{"compound": "As1 In1 Mg1 Se1", "space_group": "Pmm2", "method": "hybrid DFT (HSE06)", "unit cell volume [Å³]": 330.8, "number of atoms in the cell": 12}
{"compound": "B2 RuTa", "space_group": "Pm-3m", "method": "MACE-MPA-0 (machine-learned potential)", "unit cell volume (Z = 1) [Å³]": 31.79}
{"compound": "Br2 Cs1 F2 Rb1", "space_group": "I4mm", "method": "PET-MAD-S 1.6 (machine-learned potential)", "unit-cell volume [Å³]": 348.4, "number of atoms in the cell": 12}
{"compound": "F6 Na1 Rb2 Rh1", "space_group": "Fm-3m", "method": "hybrid DFT (HSE06)", "unit cell volume (Z = 4) [Å³]": 624.3}
{"compound": "Sr2NiPt3Si4", "space_group": "P-4m2", "method": "PET-OMat-S (machine-learned potential)", "volume of the conventional unit cell [Å³]": 182.1, "number of formula units Z": 1, "volume per atom [Å³]": 18.21}
{"compound": "Cd1 F6 Tl2 Zn1", "space_group": "P4/mmm", "method": "DFT-LDA", "unit cell volume [Å³]": 146.4, "number of formula units Z": 1, "volume per atom [Å³]": 14.64}
{"compound": "CoPd7", "space_group": "Fm-3m", "method": "HSE12", "unit cell volume [Å³]": 473.1, "number of formula units Z": 4}
{"compound": "Ga1 Ir2 Ta1", "space_group": "P4/mmm", "method": "DFT (r2SCAN)", "unit cell volume [Å³]": 60.44, "number of formula units Z": 1}
{"compound": "La3 Pd8 Pt1", "space_group": "R-3m", "method": "r2SCAN+SOC", "unit cell volume (hexagonal axes) [Å³]": 691.3, "number of formula units Z": 3}
{"compound": "Ge3 N4", "space_group": "I-43d", "method": "DFT (PBEsol)", "conventional cell volume [Å³]": 315.5, "number of atoms in the cell": 28}
{"compound": "C1 N4 Nb1 Ti4", "space_group": "I4/mmm", "method": "PET-OMAD-S (machine-learned potential)", "unit cell volume [Å³]": 193.7, "number of formula units Z": 2}
{"compound": "HgZn2S3", "space_group": "Fdd2", "method": "r2SCAN+rVV10", "cell volume V (Z = 16) [Å³]": 2032}
{"compound": "B2 Ru3 Ti1", "space_group": "Pmmn", "method": "DFT (r2SCAN)", "unit-cell volume [Å³]": 403.9, "number of atoms in the cell": 36}
{"compound": "MoC", "space_group": "P63/mmc", "method": "PET-OMat-S (machine-learned potential)", "conventional cell volume (Z = 2) [Å³]": 48.18}
{"compound": "At6 Gd1 Na3", "space_group": "C2", "method": "r2SCAN+rVV10", "conventional cell volume (Z = 2) [Å³]": 809.2}
{"compound": "Al1 Cl1 O1", "space_group": "Pmmn", "method": "BLYP", "remark": "it relaxed far from the starting structure", "volume of the conventional unit cell [Å³]": 151.1, "number of atoms in the cell": 6}